Compound	Symmetry	System	Functional	Remark	Result
Co3GaGe2	P6/mmm	(10-11) surface, ending in half a plane of CoGa over Ge	r2SCAN	-	directionally averaged tensile surface stress 1.0 N/m
monoclinic AgZnBi	C2/m	+1.2% (010) biaxial strain	r2SCAN+SOC	-	density of electronic states g(E) within roughly 0.2 eV on either side of the Fermi level 0.270 states/eV per atom
orthorhombic potassium triniobate (KNb3O8)	Cmcm	F_O center, Wyckoff site 8f, x = 0, y = 0.43, z = 0.56	r2SCAN with HSE06 band edges	further charges may be stable	PL band width W(300 K) for hole capture by the 0 state 0.66 eV
monoclinic Pu2Cl2F3	C2/m	-	r2SCAN	-	electron effective mass me* at 4° from c 11 m₀
tetragonal SrPt2GeAl	I-4m2	-	HSE03	-	min. optical phonon freq. at Γ (imag. as negative) 91.36 cm⁻¹
hexagonal Hf2SeBr2	P6_3/mmc	-	r2SCAN+D4	-	average volume per atom 23 A^3/atom
orthorhombic Ti3GeO8	C222	-	r2SCAN	-	powder SHG coefficient 5.71 pm/V; maximum SHG coefficient d for parallel pump and harmonic polarizations 7.80 pm/V; Miller's delta 0.066 pm/V
orthorhombic CsHo2Ag3Te5	Cmcm	calculated at 300 K	r2SCAN+rVV10	-	lattice thermal conductivity along the a axis within a single 100 nm grain 0.73 W/m·K; intragrain lattice thermal conductivity along b for a grain size of 100 nm 0.43 W/m·K; grain-interior phonon thermal conductivity parallel to c at 100 nm grain size 0.55 W/m·K
tetragonal Y2Pt3AlSi4	P-4m2	-	r2SCAN	-	Vzz at the Y nucleus 4.69 ×10²¹ V/m²; EFG asymmetry (Y) 0.05; Vzz at the Al nucleus -1.84 ×10²¹ V/m²; EFG asymmetry (Al) 0.00; magnitude of CQ(Al) 6.51 MHz; highest Al NQR frequency 1.95 MHz
Sr2Ni5Cu5	Pmmm	-	r2SCAN	-	average partial charge on strontium by Bader partitioning 1.31 e; average partial charge on nickel by Bader partitioning -0.29 e; average partial charge on copper by Bader partitioning -0.23 e
triclinic C11H9FN2O5	P-1	-	r2SCAN+rVV10	-	C 2p electron count per atom (filled states) 2.4; centroid of the occupied C 2p PDOS (E_VBM = 0) -5.23 eV; H 1s electron count per atom (filled states) 0.6; centroid of the occupied H 1s PDOS (E_VBM = 0) -6.64 eV; O 2p electron count per atom (filled states) 4.7; centroid of the occupied O 2p PDOS (E_VBM = 0) -4.04 eV
alpha-germanium monotelluride	R3m	F_i center, growth conditions giving the lowest defect formation energy	r2SCAN+rVV10 with HSE06 band edges	further charges may be stable	defect formation enthalpy with the Fermi energy at midgap 1.05 eV